1. Th2In in I4/mcm: the Boltzmann equation for a metal (on r2SCAN's electron-phonon coupling, with PBEsol's spin-orbit correction) electron mean free path λ at 300 K (r2SCAN, with any SOC correction) 4.3 nm, phonon-limited electrical resistivity at 300 K (r2SCAN, including any spin-orbit correction) 54.79 μΩ-cm, r2SCAN resistivity of a square wire of width 8 nm at 300 K, including any spin-orbit correction 54.8 μΩ-cm, τ_Drude (300 K, r2SCAN, SOC-corrected where applicable) 10.5 fs, ratio of the resistivity along the least conductive direction to that along the most conductive 1.90, phonon contribution to the resistivity at T = 300 K along the best-conducting axis 37.47 μΩ-cm